Calculated properties

formula & symmetry & theory & unit cell volume (hexagonal axes) [Å³] & number of formula units Z \\
\hline
Li2TaNbO6 & R3 & PBE & 325.2 & 3 \\